Simulation summary

GGA-PBE gives PtIrSi2 (No. 26) a volume of the unit cell of 119.3 Å³, a number of formula units Z of 2 and a volume per atom of 14.92 Å³.
rSCAN predicts that cubic Na3SbSe4 has a volume of the unit cell of 419.8 Å³ and a number of formula units Z of 2.
GGA-PBEsol predicts that TiHf4N5 (No. 139) has a volume of the unit cell of 221.2 Å³ and a number of formula units Z of 2.
GGA-PBEsol gives Pb2Sc2Te5 (Cm) a volume of the unit cell of 567.4 Å³ and a number of atoms in the cell of 18.
MACE-MPA-0 (machine-learned potential) predicts that MoTaCN (No. 160) has a volume of the unit cell (hexagonal axes, 12 atoms) of 129.0 Å³.
r²SCAN predicts that CuRe2Ti3 (No. 123) has a volume of the unit cell (6 atoms) of 89.40 Å³.
PET-OMat-S (machine-learned potential) gives Al6AgBa (No. 123) a volume of the unit cell (8 atoms) of 175.6 Å³.
r2SCAN+rVV10 predicts that HfMnCsSbTe2 (No. 63) has a volume of the unit cell of 782.9 Å³, a number of atoms in the cell of 24 and a volume per atom of 32.62 Å³.
r²SCAN gives LiAsSe2 (No. 9) a volume of the unit cell of 361.0 Å³ and a number of formula units Z of 4.
CHGNet 0.3.0 (machine-learned potential) gives Ni3Cr3Ca2SrP6 (No. 22) a volume of the unit cell of 997.6 Å³ and a number of atoms in the cell of 60.
r²SCAN gives Pd4NiLa3 (No. 174) a volume of the unit cell (Z = 1) of 174.2 Å³ and a volume per atom of 21.78 Å³.
LDA gives WZ AlAs a volume of the unit cell (Z = 2) of 89.51 Å³.